Calculated properties

spinel CoNi₂O₄ [Fd3̄m, No. 227] / r²SCAN+U / magnetic moment: 0.14 μB per atom
CuAu2Zn3 [Cmmm] / DFT (r2SCAN) / reflectance (450 nm): 63 % / reflectance (550 nm): 72 % / reflectance (633 nm): 76 % / reflectance (650 nm): 77 %